At the DFT (r2SCAN) level, Pt7Bi [#225] shows an interband ε2 (3 eV) of 18 and an interband ε2 (5 eV) of 6.7. According to DFT (r2SCAN), Nb6MoRu [#200] has an interband ε2 (3 eV) of 21 and an interband ε2 (5 eV) of 14.